First-principles data

We ran r2SCAN+rVV10 on rhombohedral CuNiSrBa (space group R3m) and found that its unscreened plasma energy of free electrons is 3.30 eV, its least unscreened plasma energy over polarisations is 3.16 eV, its plasmonic quality −ε1/ε2 at 633 nm is 0.03, its sunlight absorbed by an opaque piece is 46 % and its daylight through a 10 nm film is 36 %. When LiScSn2O6 (space group R3) is calculated with rigid-ion Morse (force field) (remark: without LO-TO splitting), the highest zone-center phonon is 793 cm⁻¹. When orthorhombic ScGdRb₂O₄ (space group Pbcn) is calculated with HSE06 hybrid DFT, the calculated least direct gap is 5.12 eV and the calculated band gap with spin-orbit coupling is 5.09 eV. We ran r2SCAN+rVV10 on hexagonal Bi₂AuAgSr₂ (space group P6̄m2) and found that its electrons per atom (filled shells, Bi 6p) is 4.5 and its band centre from the Fermi level (filled shells, Bi 6p) is -2.70 eV.